Computed values

crystal & space group & system & method & remark & result & experimental value \\
\hline
Cu2CdHfSe2Te2 & Fmm2 & +0.5% biaxial strain in the (001) plane & PBEsol & - & cell volume per atom 26.3 Å3/atom & - \\
orthorhombic ordered W$_{0.25}$Mo$_{0.75}$B & Amm2 & - & r2SCAN & - & ρλ figure of merit along the worst transport axis 9.39 ×10⁻¹⁶ Ω m² & - \\
rock-salt RbF & Fm-3m & - & MS2 & - & computed band-gap energy 6.00 eV & band gap 10.4 eV \\
monoclinic MgCdPb$_{4}$S$_{2}$Se$_{4}$ & Cm & - & PBEsol & doubtful: two programs disagree under PBEsol & m$_{e}$* 0.18 m0 & - \\
rhombohedral strontium niobium fluoride SrNbF$_{6}$ & R$\bar{3}$m & - & r2SCAN & - & vibrational Helmholtz free energy at 50 K 41 meV atom⁻¹; vibrational Helmholtz free energy at 100 K 36 meV atom⁻¹; vibrational Helmholtz free energy at 200 K 16 meV atom⁻¹; vibrational Helmholtz free energy at 298 K -13 meV atom⁻¹; vibrational Helmholtz free energy at 600 K -143 meV atom⁻¹; vibrational Helmholtz free energy at 1000 K -373 meV atom⁻¹ & - \\
rhombohedral Li$_{2}$YO$_{6}$I & R$\bar{3}$ & Te atom occupying an I lattice site ($\mathrm{Te_{I}}$), 1 in 4 & r2SCAN & - & lattice parameter a 5.152 Å; unit-cell parameter c 15.17 Å; avg. dopant–NN distance (6 neighbors) 1.913 Å; relative variation of the volume per atom 0.593 % & - \\
orthorhombic C$_{6}$H$_{15}$Cl$_{3}$CuN$_{2}$O & Pna2$_{1}$ & at 0.5 GPa & LDA & doubtful: the run may have ended in a false, metastable or unconverged electronic or spin state & total magnetic moment per atom 0.00 μB per atom & - \\
hexagonal Ce-Zn compound CeZn$_{5}$ & P6/mmm & - & r2SCAN & - & plasma energy ħω_p 3.70 eV; Fermi velocity v$_{F}$ (rms) 4.91 ×10⁵ m/s; electrical resistivity times electron MFP 19.2 ×10⁻¹⁶ Ω m²; lowest free-carrier plasma energy 3.32 eV; Drude plasma energy (maximum over directions) 4.35 eV; figure of merit ρλ along the optimal transport axis 14.0 ×10⁻¹⁶ Ω m² & - \\
tetragonal lanthanum nickel gallium arsenide LaNi$_{2}$GaAs & P4/nmm & - & r2SCAN & - & cell volume per atom 17.0 Å3/atom & - \\
trigonal Ga$_{2}$AlP$_{2}$As & P3m1 & - & r²SCAN+D3(BJ) & - & direction-averaged hole mass m$_{h}$ (harmonic mean) 0.249 m0 & - \\
Cu2MgSiSeS3 & Cm & F on Se's site, in the growth that favours it most & r²SCAN with HSE06 band edges & - & E$_{f}$(q = +1, E$_{F}$ = E$_{VBM}$) 0.88 eV; E$_{f}$(q = 0, E$_{F}$ = E$_{VBM}$) 2.87 eV; E$_{f}$(q = -1, E$_{F}$ = E$_{VBM}$) 4.24 eV & - \\
orthorhombic Ag$_{2}$GeSTe$_{2}$ & Cmc2$_{1}$ & +0.8% uniaxial strain along [100] & PET-OMAD-S+D3(BJ) (machine-learned potential) & - & energy relative to the unstrained structure 0.134 meV atom⁻¹; uniaxial stress (tension positive) 0.203 GPa & - \\